Computed values

According to DFT (r2SCAN), cristobalite-type BO<sub>4</sub>P (ε<sub>biax</sub> = +1% in the (100) plane) has an electron effective mass of 0.56 m_e.

According to DFT (r2SCAN), AsB<sub>4</sub>N<sub>3</sub> in P-43m, no. 215 has an electron effective mass of 0.32 m_e.

At the rSCAN level, cubic BaCl2 in Fm-3m shows an electron effective mass of 0.96 m_e.

At the rSCAN level, InN<sub>2</sub>Sc in P-4m2, no. 115 (ε<sub>biax</sub> = +1% in the (001) plane, all other strains zero) shows an electron effective mass of 0.27 m_e.

According to TPSS, BN in F-43m, no. 216 (uniaxial [110] strain of -1.2%) has an electron effective mass of 0.37 m_e.

According to LAK, GaN<sub>2</sub>Sc in R-3m, no. 166 has an electron effective mass of 0.54 m_e.

At the DFT (r2SCAN) level, AlBP<sub>2</sub> in P-4m2, no. 115 shows an electron effective mass of 0.44 m_e.

At the DFT (r2SCAN) level, matlockite-type BaFBr in P4/nmm shows an electron effective mass of 0.52 m_e.

According to DFT (r2SCAN), cubic double perovskite Ba<sub>2</sub>NbO<sub>6</sub>Y has an electron effective mass of 0.76 m_e.

According to MS2, antifluorite Rb2S in Fm-3m has an electron effective mass of 0.37 m_e.

According to DFT-PBEsol, 3C-CSi in F-43m, no. 216 (uniaxial [110] strain of -1%) has an electron effective mass of 0.29 m_e. When unstrained CSi (zincblende, F-43m) is measured, the electron mass is 0.31 m_e.

At the DFT-PBEsol level, C<sub>2</sub>GeSi in R3m, no. 160 (ε<sub>biax</sub> = +0.8% in the (0001) plane) shows an electron effective mass of 0.30 m_e.

At the DFT-PBEsol level, rhombohedral N<sub>3</sub>Na (7.5 GPa) shows an electron effective mass of 1.32 m_e.

At the DFT-PBEsol level, rock-salt MgS in Fm-3m (at 15 GPa) shows an electron effective mass of 0.35 m_e.

At the DFT (r2SCAN) level, fluorite CdF2 in Fm-3m shows an electron effective mass of 0.40 m_e. Experimentally, it has an electron mass of 0.4 m_e.

According to DFT (LDA), calcite CCaO<sub>3</sub> in R-3c, no. 167 (+3% [0001] uniaxial strain, lateral dimensions fixed) (remark: doubtful) has an electron effective mass of 1.79 m_e.

According to DFT (r2SCAN), AsLi<sub>3</sub>Sb<sub>2</sub>Zn<sub>3</sub> in Imm2, no. 44 has an electron effective mass of 0.11 m_e.

At the DFT-PBEsol level, zinc-blende InP in F-43m (-0.75% uniaxial strain along [001]) shows an electron effective mass of 0.05 m_e. Measurements on unstrained InP (zincblende, F-43m) find an electron mass of 0.077 m_e (300 K).

According to PBE+U, cubic BaO<sub>3</sub>Zr has an electron effective mass of 0.48 m_e.

At the PW91 level, AgNbO<sub>3</sub> in Fd-3m, no. 227 shows an electron effective mass of 0.43 m_e.

At the DFT-PBE level, Sc2GaAlO6 in R3 shows an electron effective mass of 0.67 m_e.

According to DFT (r2SCAN), BaCu<sub>2</sub>O<sub>2</sub> in I4<sub>1</sub>/amd, no. 141 has an electron effective mass of 0.38 m_e.

At the revPBE level, AlGaP<sub>2</sub> in P-4m2, no. 115 (m/n superlattice, m = 4, n = 4) shows an electron effective mass of 0.37 m_e.

At the r2SCAN+D4 level, CuI in P-3m1 shows an electron effective mass of 0.26 m_e. In experiments on CuI (cubic (Td)), the electron mass is 0.3 m_e (single crystal).